Computed values

compound & symmetry & system & method & result \\
\hline
Ti₂MoPtSi₄ & Pm, No. 6 & +3% biaxial strain in the (001) plane, other dimensions held & PET-OMAD-S (machine-learned potential) & energy difference ΔE with respect to the unstrained lattice 31.27 meV atom⁻¹; mean in-plane stress σ∥ (positive = tensile) 10.84 GPa \\
AlBPSb & P3m1 & +1.6% uniaxial strain along [0001] & DFT (r2SCAN) & energy difference ΔE with respect to the unstrained lattice 3.399 meV atom⁻¹; uniaxial stress (tension positive) 3.471 GPa \\
Ga₂AlN₃ & P3m1, No. 156 & +3% biaxial strain in the (0001) plane & MACE-MPA-0+D3(BJ) (machine-learned potential) & energy difference ΔE with respect to the unstrained lattice 24.63 meV atom⁻¹; mean in-plane stress σ∥ (positive = tensile) 11.43 GPa \\
B₂NP & P4̄m2, No. 115 & +4.5% uniaxial strain along [001], other dimensions held & DFT (r2SCAN) & energy difference ΔE with respect to the unstrained lattice 27.16 meV atom⁻¹; uniaxial stress (tension positive) 22.18 GPa \\
In4PAs2Sb & Amm2 & +4.5% shear strain between [001] and [100] & optB88-vdW & energy difference ΔE with respect to the unstrained lattice 5.623 meV atom⁻¹; shear stress τ 1.310 GPa \\
ordered Ga₀.₅Al₀.₅N & P4/mmm, No. 123 & -2% uniaxial strain along [001] & DFT (r2SCAN) & energy difference ΔE with respect to the unstrained lattice 3.672 meV atom⁻¹; uniaxial stress (tension positive) -6.668 GPa \\
ordered Si₀.₅Ge₀.₂₅Sn₀.₂₅ & P4̄m2, No. 115 & -1.5% biaxial strain in the (001) plane & DFT-PBE & energy difference ΔE with respect to the unstrained lattice 4.317 meV atom⁻¹; mean in-plane stress σ∥ (positive = tensile) -1.832 GPa \\
Sn3GeSi2 & P3m1 & +0.5% biaxial strain in the (10-10) plane & DFT-PBE & energy difference ΔE with respect to the unstrained lattice 0.331 meV atom⁻¹; mean in-plane stress σ∥ (positive = tensile) 0.514 GPa \\
cubic boron monoarsenide & - & -0.75% uniaxial strain along [110] & DFT (r2SCAN) & energy difference ΔE with respect to the unstrained lattice 0.810 meV atom⁻¹; uniaxial stress (tension positive) -2.461 GPa \\
B1 scandium monosulphide & - & +0.75% uniaxial strain along [110] & PET-MAD-S 1.6 (machine-learned potential) & energy difference ΔE with respect to the unstrained lattice 0.412 meV atom⁻¹; uniaxial stress (tension positive) 0.950 GPa \\
wurtzite gallium mononitride & P6₃mc, No. 186 & -0.8% biaxial strain in the (11-20) plane & PET-OMat-S (machine-learned potential) & energy difference ΔE with respect to the unstrained lattice 1.838 meV atom⁻¹; mean in-plane stress σ∥ (positive = tensile) -3.089 GPa \\
SnGeBi2Te5 & Cm & +3.6% uniaxial strain along [100], other dimensions held & PET-MAD-S 1.6 (machine-learned potential) & energy difference ΔE with respect to the unstrained lattice 7.452 meV atom⁻¹; uniaxial stress (tension positive) 1.811 GPa \\
TiMoN₂ & Imm2, No. 44 & -1.6% biaxial strain in the (001) plane & DFT (r2SCAN) & energy difference ΔE with respect to the unstrained lattice 13.79 meV atom⁻¹; mean in-plane stress σ∥ (positive = tensile) -14.11 GPa \\
B3 aluminium arsenide & - & +2.25% uniaxial strain along [111] & LAK & energy difference ΔE with respect to the unstrained lattice 5.211 meV atom⁻¹; uniaxial stress (tension positive) 3.152 GPa \\
cubic cadmium difluoride & - & -1% uniaxial strain along [001] & PET-MAD-S 1.6 (machine-learned potential) & energy difference ΔE with respect to the unstrained lattice 0.605 meV atom⁻¹; uniaxial stress (tension positive) -1.511 GPa \\
AlBNP & P3m1, No. 156 & +1.6% biaxial strain in the (0001) plane & PW91 & energy difference ΔE with respect to the unstrained lattice 7.542 meV atom⁻¹; mean in-plane stress σ∥ (positive = tensile) 6.182 GPa \\
In₂Ga₂AlAs₅ & R3m, No. 160 & +1% uniaxial strain along [11-20], other dimensions held & PET-OMat-S (machine-learned potential) & energy difference ΔE with respect to the unstrained lattice 0.787 meV atom⁻¹; uniaxial stress (tension positive) 0.965 GPa \\
Ti2AlC MAX phase & P63/mmc & -0.75% biaxial strain in the (0001) plane & SevenNet-l3i5 (machine-learned potential) & energy difference ΔE with respect to the unstrained lattice 1.529 meV atom⁻¹; mean in-plane stress σ∥ (positive = tensile) -2.349 GPa \\
hexagonal close-packed metallic silver & - & +1% uniaxial strain along [1-100] & CHGNet 0.3.0 (machine-learned potential) & energy difference ΔE with respect to the unstrained lattice 0.264 meV atom⁻¹; uniaxial stress (tension positive) 0.493 GPa \\
LaZn₂Pt₃ & Cmmm, No. 65 & +0.8% uniaxial strain along [010] & DFT-PBEsol & energy difference ΔE with respect to the unstrained lattice 0.334 meV atom⁻¹; uniaxial stress (tension positive) 0.795 GPa \\
Cs2BrI & P4/mmm & -1% biaxial strain in the (001) plane & MACE-MPA-0 (machine-learned potential) & energy difference ΔE with respect to the unstrained lattice 0.729 meV atom⁻¹; mean in-plane stress σ∥ (positive = tensile) -0.258 GPa \\
ordered Ge₀.₀₆₂₅Si₀.₉₃₇₅ & P3m1, No. 156 & +3.6% shear strain between [0001] and [11-20] & DFT-PBEsol & energy difference ΔE with respect to the unstrained lattice 3.812 meV atom⁻¹; shear stress τ 1.678 GPa \\
SnCdTe2 & R3m & +3% shear strain between [1-100] and [11-20] & optB88-vdW & energy difference ΔE with respect to the unstrained lattice 1.167 meV atom⁻¹; shear stress τ 0.333 GPa \\
Al (aluminium) & Fm3̄m, No. 225 & +1% biaxial strain in the (110) plane, other dimensions held & MEAM (force field) & energy difference ΔE with respect to the unstrained lattice 1.795 meV atom⁻¹; mean in-plane stress σ∥ (positive = tensile) 1.694 GPa \\